DFT-r2SCAN gives a zinc divacancy in GaInO₄Zn [P2/m] (an ordered alloy) (remark: v_Zn–v_Zn can rearrange into a lower defect) a binding energy of the complex (positive means attraction) for (V_Zn–V_Zn)′′′ from V_Zn′′ + V_Zn′ of -0.44 eV.

r2SCAN+rVV10 gives C6H9ClCuN2O4 [P-1] an electric field gradient V_zz at Cu of -11.3 ×10²¹ V/m², an EFG asymmetry parameter η at the Cu site of 0.18, an absolute value of eQV_zz/h at the copper nucleus of 60.3 MHz, a highest Cu NQR frequency of 30.3 MHz, an electric field gradient V_zz at Cl of 12.1 ×10²¹ V/m² and an EFG asymmetry parameter η at the Cl site of 0.62.